Simulation summary

* Pb2WO5 (C2/m), holes: HSE06+SOC Seebeck coefficient S at T = 300 K and doping concentration 1e+18 cm⁻³ 633 μV K⁻¹, Seebeck coefficient S at T = 300 K and doping concentration 1e+19 cm⁻³ 435 μV K⁻¹, Seebeck coefficient S at T = 300 K and doping concentration 1e+20 cm⁻³ 237 μV K⁻¹, Seebeck coefficient S at T = 300 K and doping concentration 1e+21 cm⁻³ 57 μV K⁻¹
* monoclinic Rb₂Zn₂Te₂S (C2/m, No. 12): r2SCAN+rVV10 electron effective mass along [010] 0.17 m_0, effective mass of electrons at an angle of 8° to the crystallographic a axis 0.50 m_0, electron effective mass along a direction 8° from the reciprocal axis c* 2.4 m_0
* RuAl(110) on O-ended PtCoO2(01−11) (delafossite structure): r2SCAN+rVV10 (remark: this method failed its lab check) work of separation 3.03 J/m2, work of adhesion (limited to the metal's work of cohesion) 3.03 J/m2, contact angle 83 degrees
* tetragonal V₆Ga₂C (I4/mmm, No. 139): r²SCAN principal component of the electric field gradient at the gallium site 0.44 ×10²¹ V/m², quadrupole asymmetry parameter for gallium 0.00, absolute value of eQV_zz/h at the gallium nucleus 1.82 MHz, highest-frequency Ga NQR line 0.912 MHz, principal component of the electric field gradient at the carbon site -0.88 ×10²¹ V/m², quadrupole asymmetry parameter for carbon 0.00
* tetragonal Zn₂SnS₄ (I4̄2m, No. 121): r²SCAN energy above the convex hull 42 meV atom⁻¹, cohesive energy 3.30 eV per atom, density 3.97 g/cm^3, ΔHf (incl. SOC) -0.728 eV per atom
* orthorhombic SmSnBi(021) surface (Cmcm, No. 63): r2SCAN+rVV10 specific surface energy 0.92 J/m2
* cubic Y2O3 (Ia-3), Ge on Y's site next to Si on Y's site: HSE (3+/2+) thermodynamic transition level above the valence band edge 0.56 eV, (3+/2+) thermodynamic transition level below the conduction band edge 5.10 eV, (2+/0) thermodynamic transition level above the valence band edge 3.30 eV, (2+/0) thermodynamic transition level below the conduction band edge 2.36 eV, (0/2-) thermodynamic transition level above the valence band edge 4.92 eV, (0/2-) thermodynamic transition level below the conduction band edge 0.73 eV
* monoclinic LaCuTeS(111̄) surface (P2₁/c, No. 14): r2SCAN+rVV10 surface IP 4.77 eV
* tetragonal La₂MoO₆ (I4̄2m, No. 121), n-type conduction: HSE06+SOC maximum PF/τ at 300 K 19 ×10¹⁰ W/(m K² s), maximum PF/τ at 600 K 25 ×10¹⁰ W/(m K² s), maximum PF/τ at 900 K 25 ×10¹⁰ W/(m K² s)
* monoclinic WNb₃S₇Te (Pm, No. 6): LDA electronic DOS in a window of about ±0.4 eV centered on the Fermi energy 0.614 states/eV per atom
* In2S3 (Imm2), electrons: HSE06+SOC maximum PF/τ at 300 K 1.9 ×10¹⁰ W/(m K² s), maximum PF/τ at 600 K 5.1 ×10¹⁰ W/(m K² s), maximum PF/τ at 900 K 9.2 ×10¹⁰ W/(m K² s)
* AgBC4N4 (P-43m), -2% uniaxial strain along [001]: r²SCAN lowest Γ-point phonon frequency excluding acoustic modes (imaginary reported as negative) 36.01 cm-1, average high-frequency dielectric constant 2.438, directionally averaged long-wavelength refractive index 1.562, signed birefringence (nε − nω) -0.012
* tetragonal Ba₂ZnIn₃Sn₄ (P4̄m2, No. 115): r²SCAN Fermi-level density of states g(EF) in the presence of SOC 0.27 per eV per atom
* tetragonal Ca₂CrTaO₆ (I4/m, No. 87): r2SCAN+U energy above the convex hull 27 meV atom⁻¹, density 5.88 g/cm^3, ΔHf (incl. SOC) -3.176 eV per atom
* rhombohedral SrAl₂Sb₂ (R3̄m, No. 166), n-type conduction: r2SCAN+SOC (remark: The undoped crystal's own electrons and holes change the coefficient by 10 μV/K or more up to 10¹⁹ per cm³ at 300 K, up to 10¹⁹ at 600 K and up to 10²⁰ at 900 K, and the second set's often at heavier doping and lower temperature too. Those values hang on the gap, and on giving electrons and holes the same relaxation time. r2SCAN usually makes a gap too narrow. HSE06 gives these bands a gap of 0.29 eV) Seebeck coefficient S at T = 600 K and doping concentration 1e+18 cm⁻³ -58 μV K⁻¹, Seebeck coefficient S at T = 600 K and doping concentration 1e+19 cm⁻³ -172 μV K⁻¹, Seebeck coefficient S at T = 600 K and doping concentration 1e+20 cm⁻³ -199 μV K⁻¹, Seebeck coefficient S at T = 600 K and doping concentration 1e+21 cm⁻³ -60 μV K⁻¹
* orthorhombic Pb₂BiAlS₅ (Cmc2₁, No. 36): r²SCAN energy above the convex hull 16 meV atom⁻¹, cohesive energy 3.69 eV per atom, density 6.10 g/cm^3, ΔHf (incl. SOC) -0.673 eV per atom